Task: estimate the DFT (r2SCAN) result for Zn₃Be₂Se₅ (space group R3m).
Answer: unit cell volume (hexagonal axes) 616.0 Å³ and number of formula units Z 3

Q: What does DFT (PBE) give for YAlGe (space group Cmcm)?
A: The unit cell volume is 246.0 Å³ and the number of atoms in the cell is 12.

Task: estimate the DFT (r2SCAN) result for Be2HgZnSe4 (space group Cm).
Answer: unit cell volume 342.3 Å³, number of formula units Z 2 and volume per atom 21.39 Å³

Q: What does PET-OMat-S (machine-learned potential) give for Ni₃ZnLa₄O₁₀ (space group P1̄)?
A: The unit cell volume is 242.6 Å³ and the number of atoms in the cell is 18.

Task: estimate the HISS+SOC result for TiMoAu (space group P4/nmm).
Answer: unit cell volume 95.61 Å³ and number of atoms in the cell 6

Task: estimate the DFT (PBEsol) result for Pd₆Fe₅Ge (space group Immm).
Answer: unit cell volume 321.7 Å³, number of formula units Z 2 and volume per atom 13.41 Å³

Task: estimate the GFN1-xTB (tight binding) result for Ga₃AlBAs₅ (space group R3m).
Answer: unit cell volume (hexagonal axes) 649.6 Å³, number of formula units Z 3 and volume per atom 21.65 Å³

Q: What does r2SCAN+rVV10 give for TaNbMoBAs (space group Cmcm)?
A: The unit cell volume is 291.4 Å³ and the number of atoms in the cell is 20.

Task: estimate the r2SCAN+rVV10 result for Ti₂NbMoO₈ (space group C2/m) (remark: doubtful).
Answer: unit cell volume (Z = 2) 265.2 Å³ and volume per atom 11.05 Å³

Q: What does DFT (PBE) give for FeVMoO7 (space group Pm)?
A: The unit cell volume (20 atoms) is 667.2 Å³.

Q: What does DFT (PBEsol) give for CsGeTaS5 (space group P-1)?
A: The unit cell volume (Z = 2) is 417.7 Å³.

Task: estimate the DFT (r2SCAN) result for SrPb5Te6 (space group C2/m).
Answer: unit cell volume 851.1 Å³, number of formula units Z 2 and volume per atom 35.46 Å³

Q: What does SevenNet-l3i5 (machine-learned potential) give for Ca2ZrTiO6 (space group Fm-3m)?
A: The unit cell volume is 521.2 Å³, the number of formula units Z is 4 and the volume per atom is 13.03 Å³.

Task: estimate the r2SCAN+rVV10 result for AgNi₃As₃ (space group P2/m).
Answer: unit cell volume (70 atoms) 1024 Å³

Q: What does TPSS give for InGe (space group P4/mmm)?
A: The unit cell volume (Z = 1) is 44.76 Å³.

Q: What does DFT (PBE) give for Zn2SiO4 (space group R-3)?
A: The unit cell volume (hexagonal axes, 126 atoms) is 1624 Å³.

Q: What does r2SCAN+D3 give for orthorhombic PbCl₂?
A: The unit cell volume is 312.1 Å³ and the number of formula units Z is 4.

Q: What does DFT (PBEsol) give for CrNa₃O₈ (space group I4̄2m)?
A: The unit cell volume (Z = 2) is 274.4 Å³ and the volume per atom is 11.43 Å³.

Q: What does HSEsol give for Mg12Zn11SiSe24 (space group Pm)?
A: The unit cell volume (Z = 1) is 1164 Å³.

Q: What does DFT (PBEsol) give for In5SnBi2AsTe (space group P1)?
A: The unit cell volume is 349.7 Å³ and the number of atoms in the cell is 10.

Q: What does SCAN give for InGaP2 (space group P3m1)?
A: The unit cell volume is 91.31 Å³, the number of formula units Z is 1 and the volume per atom is 22.83 Å³.

Q: What does DFT (r2SCAN) give for PdPt₂Ni₈Mn (space group Amm2)?
A: The unit cell volume is 290.2 Å³ and the number of formula units Z is 2.

Q: What does r2SCANh give for Ti₂P₄TeSe₁₁ (space group P1)?
A: The unit cell volume is 506.7 Å³, the number of atoms in the cell is 18 and the volume per atom is 28.15 Å³.

Q: What does PBE+rVV10L give for RuSe₂ (space group P6₃/mmc)?
A: The unit cell volume is 122.3 Å³ and the number of formula units Z is 2.

Q: What does DFT (r2SCAN) give for NiY₂C₂ (space group I4/mmm)?
A: The unit cell volume (10 atoms) is 158.2 Å³.

Task: estimate the DFT (PBE) result for Lu4Co2Ni11B4 (space group Cmmm).
Answer: unit cell volume 547.3 Å³ and number of formula units Z 2

Task: estimate the PET-OMat-S (machine-learned potential) result for Ir₃FeHf₂ (space group Cmmm).
Answer: unit cell volume (Z = 2) 191.5 Å³

Q: What does PET-OMAD-S+D3(BJ) (machine-learned potential) give for Mo₂W₂S₃Se₅ (space group P3m1)?
A: The unit cell volume is 213.7 Å³ and the number of formula units Z is 1.

Q: What does hybrid DFT (HSE06) give for La8Ga7RhO24 (space group P-1)?
A: The unit cell volume is 474.8 Å³ and the number of formula units Z is 1.

Q: What does DFT (r2SCAN) give for HfAu₃NaTe₄ (space group P4̄3m)?
A: The unit cell volume is 279.9 Å³, the number of atoms in the cell is 9 and the volume per atom is 31.09 Å³.

Q: What does DFT (r2SCAN) give for CuYGe (space group P6₃/mmc)?
A: The unit cell volume is 114.8 Å³ and the number of formula units Z is 2.

Task: estimate the DFT (PBEsol) result for CrZnO₂ (space group Cmmm).
Answer: unit cell volume (Z = 2) 83.41 Å³